First-principles data

When Ba2CuP2 (space group Cmc21) is calculated with r²SCAN, the unit-cell volume (20 atoms) is 589.4 Å³.
When Au3Ag (space group Cmmm) is calculated with HSE12s, the unit cell volume is 140.9 Å³ and the number of atoms in the cell is 8.
When LaGaSe2 (space group Pm) is calculated with r²SCAN, the volume of the unit cell is 99.96 Å³, the number of formula units Z is 1 and the volume per atom is 24.99 Å³.
We ran r²SCAN on Fe2SiB2 (space group I4/mmm) and found that its cell volume V (10 atoms) is 85.70 Å³ and its volume per atom is 8.570 Å³.